Fe-Ag-Zn compound FeAgZn2 (space group P4/mmm, no. 123)
functional: r2SCAN
unit cell volume: 56.48 Å³
number of atoms in the cell: 4
volume per atom: 14.12 Å³

lead bismuth tantalum oxide (Pb2BiTaO6) (space group Amm2, no. 38)
functional: MACE-MPA-0 (machine-learned potential)
unit cell volume (Z = 2): 351.4 Å³
volume per atom: 17.57 Å³

ScCuBaTeS2 (space group Cmcm, no. 63)
functional: r2SCAN
unit cell volume (24 atoms): 610.1 Å³

bismuth oxide (Bi2O3) (space group R3, no. 146)
functional: r2SCAN
unit cell volume (hexagonal axes): 861.3 Å³
number of formula units Z: 9

cadmium indium telluride (CdIn2Te4) (space group Fmm2, no. 42)
functional: PET-MAD-S 1.6 (machine-learned potential)
unit cell volume: 1008 Å³
number of formula units Z: 4

Cd2Si2S3Te3 (space group C2/m, no. 12)
functional: rev-vdW-DF2
unit cell volume: 473.8 Å³
number of atoms in the cell: 20
volume per atom: 23.69 Å³

Ba4SbI5 (space group C2/m, no. 12)
functional: PBEsol0+SOC
unit cell volume (20 atoms): 985.2 Å³

zinc selenide (ZnSe)
functional: RPBE
unit cell volume (8 atoms): 195.3 Å³

W-Ti compound W3Ti (space group Fm-3m, no. 225)
functional: MACE-MPA-0 (machine-learned potential)
unit cell volume (16 atoms): 257.3 Å³
volume per atom: 16.08 Å³

SbS (space group P-3m1, no. 164)
functional: PET-OMat-S+D3(BJ) (machine-learned potential)
unit cell volume: 299.7 Å³
number of atoms in the cell: 12
volume per atom: 24.97 Å³

lead zinc telluride (Pb2ZnTe3) (space group I-4m2, no. 119)
functional: PBEsol
unit cell volume (12 atoms): 465.4 Å³

lead hafnium oxide (PbHfO3) (space group P4mm, no. 99)
functional: SevenNet-l3i5 (machine-learned potential)
unit cell volume (5 atoms): 72.62 Å³

Li2Zn2PAs (space group R3m)
functional: PBE
unit cell volume (hexagonal axes): 302.3 Å³
number of formula units Z: 3

ZnHg2Se2Te (space group I-4m2, no. 119)
functional: Stillinger-Weber (force field)
unit cell volume (12 atoms): 333.7 Å³
volume per atom: 27.80 Å³

Mg2BN2Br (space group C2/c, no. 15)
functional: HSE06
unit cell volume (Z = 4): 371.0 Å³

CoPb (space group P6/mmm)
functional: r2SCAN
unit cell volume (Z = 3): 115.6 Å³

hafnium tantalum silicide (HfTa2Si6) (space group C222, no. 21)
functional: SevenNet-0 (machine-learned potential)
unit cell volume: 271.8 Å³
number of atoms in the cell: 18

LaCoH6 (space group R-3m)
functional: r2SCAN
unit cell volume (hexagonal axes): 202.3 Å³
number of formula units Z: 3

CsSrMn2Sb4 (space group P4mm)
functional: r2SCAN
unit cell volume: 255.2 Å³
number of atoms in the cell: 8

Sc-Ru-Ga compound Sc5Ru4Ga (space group P4/mmm, no. 123)
functional: r2SCAN
unit cell volume: 167.9 Å³
number of atoms in the cell: 10

niobium gold aluminum carbide (Nb4AuAlC2) (space group P-6m2, no. 187)
functional: PBEsol
unit cell volume (8 atoms): 116.1 Å³
volume per atom: 14.51 Å³

hafnium zirconium oxide (HfZr2O6) (space group Cm, no. 8)
functional: r2SCAN+D3(BJ)
unit cell volume: 243.1 Å³
number of atoms in the cell: 18

Al8Se5S3 (space group P3m1)
functional: PET-OMat-S+D3(BJ) (machine-learned potential)
unit cell volume (16 atoms): 372.9 Å³

platinum palladium magnesium germanide (PtPd4MgGe) (space group P4/mmm, no. 123)
functional: PET-OMat-S (machine-learned potential)
unit cell volume (7 atoms): 113.5 Å³

lead magnesium chloride (PbMgCl6) (space group P-31c, no. 163)
functional: r2SCAN
unit cell volume (16 atoms): 442.4 Å³
volume per atom: 27.65 Å³

InO (space group I4/mmm)
functional: PBEsol
unit cell volume: 145.4 Å³
number of formula units Z: 4

magnesium beryllium aluminum telluride (Mg2Be2Al2Te7) (space group C2, no. 5)
functional: r2SCAN
unit cell volume: 769.1 Å³
number of formula units Z: 2

niobium nickel silicide (NbNi2Si3) (space group P-4m2, no. 115)
functional: HISS
unit cell volume (Z = 1): 83.18 Å³

melilite-type MgBa2Si2O7
functional: r2SCAN
unit cell volume (24 atoms): 366.0 Å³

Co2PF (space group R-3m, no. 166)
functional: LDA
unit cell volume (hexagonal axes): 117.8 Å³
number of atoms in the cell: 12
volume per atom: 9.817 Å³

MgGeO2 (space group C2/c, no. 15)
functional: r2SCAN+U
unit cell volume (16 atoms): 208.5 Å³
volume per atom: 13.03 Å³

ordered Hf0.5Zr2.5N4 (space group I-4, no. 82)
functional: PBE
unit cell volume: 447.3 Å³
number of atoms in the cell: 28